{"formula": "PdBa2KH5", "sg": "I4/mcm", "case": "element: H, temperature: 600, vacancies: 2", "xc": "PET-MAD, by classical dynamics", "log10 of H's tracer diffusion coefficient (or its upper limit) at 600 K with 2% of its sites empty, in dynamics under a universal potential [cm²/s]": -6.19, "log10 of H's ionic conductivity (or its upper limit) at 600 K with 2% of its sites empty, in dynamics under a universal potential [S/cm]": -1.33, "activation energy of H's diffusion with 2% of its sites empty, in dynamics under a universal potential [eV]": 0.61}